DFT results

- tetragonal YIrGa6 in P4/mmm: DFT (r2SCAN) Y 4d partial density of states at the Fermi level per eV per Y atom 0.39, Ir 5d partial density of states at the Fermi level per eV per Ir atom 0.30, Ga 4s partial density of states at the Fermi level per eV per Ga atom 0.040, Ga 4p partial density of states at the Fermi level per eV per Ga atom 0.23
- monoclinic LaMgSi in C2/m: DFT (r2SCAN) La 5d partial density of states at the Fermi level per eV per La atom 0.81, La 4f partial density of states at the Fermi level per eV per La atom 0.037, Si 3p partial density of states at the Fermi level per eV per Si atom 0.13
- NbGa2Al in I4/mmm: DFT (r2SCAN) Nb 4d partial density of states at the Fermi level per eV per Nb atom 0.46, Ga 4s partial density of states at the Fermi level per eV per Ga atom 0.002, Ga 4p partial density of states at the Fermi level per eV per Ga atom 0.037, Al 3p partial density of states at the Fermi level per eV per Al atom 0.011
- tetragonal LaCu2GaGe in P4/nmm: DFT (r2SCAN) La 5d partial density of states at the Fermi level per eV per La atom 0.65, La 4f partial density of states at the Fermi level per eV per La atom 0.085, Cu 3d partial density of states at the Fermi level per eV per Cu atom 0.13, Ga 4s partial density of states at the Fermi level per eV per Ga atom 0.039, Ga 4p partial density of states at the Fermi level per eV per Ga atom 0.40, Ge 4s partial density of states at the Fermi level per eV per Ge atom 0.021
- cubic NbRuRhZn in F-43m: DFT (r2SCAN) Nb 4d partial density of states at the Fermi level per eV per Nb atom 0.075, Ru 4d partial density of states at the Fermi level per eV per Ru atom 0.15, Rh 4d partial density of states at the Fermi level per eV per Rh atom 0.13, Zn 3d partial density of states at the Fermi level per eV per Zn atom 0.002
- orthorhombic CuNiSnS4 in Imma: DFT (r2SCAN) Cu 3d partial density of states at the Fermi level per eV per Cu atom 0.27, Ni 3d partial density of states at the Fermi level per eV per Ni atom 0.36, Sn 5s partial density of states at the Fermi level per eV per Sn atom 0.010, Sn 5p partial density of states at the Fermi level per eV per Sn atom 0.023, S 3p partial density of states at the Fermi level per eV per S atom 0.30
- orthorhombic Th2RuB10 in Pbam: DFT (r2SCAN) Th 6d partial density of states at the Fermi level per eV per Th atom 0.30, Th 5f partial density of states at the Fermi level per eV per Th atom 0.25, Ru 4d partial density of states at the Fermi level per eV per Ru atom 0.46, B 2p partial density of states at the Fermi level per eV per B atom 0.084
- orthorhombic TiTaZn4 in Pmmm: DFT (r2SCAN) Ti 3d partial density of states at the Fermi level per eV per Ti atom 1.45, Ta 5d partial density of states at the Fermi level per eV per Ta atom 0.83, Zn 3d partial density of states at the Fermi level per eV per Zn atom 0.019
- La3Ce2PuN6 in C2/m: DFT (r2SCAN) La 5d partial density of states at the Fermi level per eV per La atom 0.40, La 4f partial density of states at the Fermi level per eV per La atom 0.045, Ce 5d partial density of states at the Fermi level per eV per Ce atom 0.20, Ce 4f partial density of states at the Fermi level per eV per Ce atom 1.58, Pu 6d partial density of states at the Fermi level per eV per Pu atom 0.17, Pu 5f partial density of states at the Fermi level per eV per Pu atom 1.31
- orthorhombic Ce3RhPt2InPb2 in Amm2: DFT (r2SCAN) Ce 5d partial density of states at the Fermi level per eV per Ce atom 0.47, Ce 4f partial density of states at the Fermi level per eV per Ce atom 2.10, Rh 4d partial density of states at the Fermi level per eV per Rh atom 0.27, Pt 5d partial density of states at the Fermi level per eV per Pt atom 0.093, In 5s partial density of states at the Fermi level per eV per In atom 0.019, In 5p partial density of states at the Fermi level per eV per In atom 0.37
- Sc4NS2 in Cmmm: DFT (r2SCAN) Sc 3d partial density of states at the Fermi level per eV per Sc atom 0.62, N 2p partial density of states at the Fermi level per eV per N atom 0.035, S 3p partial density of states at the Fermi level per eV per S atom 0.040
- tetragonal BaB2C2 in P4/mbm: DFT (r2SCAN) Ba 5d partial density of states at the Fermi level per eV per Ba atom 0.041, B 2p partial density of states at the Fermi level per eV per B atom 0.015, C 2p partial density of states at the Fermi level per eV per C atom 0.069